W4VNb [P4/mmm, no. 123]
functional: r²SCAN
field gradient Vzz (Nb): 1.70 ×10²¹ V/m²
field gradient's asymmetry (Nb): 0.00
quadrupole coupling size (Nb): 13.2 MHz
highest NQR line (Nb): 2.20 MHz
field gradient Vzz (V): -0.32 ×10²¹ V/m²
field gradient's asymmetry (V): 0.00